Computed values

Crystal, Symmetry, Functional, net magnetization [μB per atom]
Rb3PaU2S6, C2/m, r²SCAN+rVV10, 0.00
Gd2Mo4O15, P-1, r²SCAN, 0.00
CuCr(NH3)4O4, C2/c, r²SCAN+U+rVV10, 0.00
nickel niobate (NiNb2O6), C2/m, r²SCAN+U, 0.00